First-principles data

We ran PET-OMat-S (machine-learned potential) on CeCoSb2 (space group P4/nmm) and found that its unit cell volume is 182.6 Å³ and its number of atoms in the cell is 8.
When Si<sub>2</sub>H<sub>2</sub>S<sub>3</sub> (space group P-42<sub>1</sub>c) is calculated with HSE06+D3, the unit cell volume is 489.7 Å³ and the number of formula units Z is 4.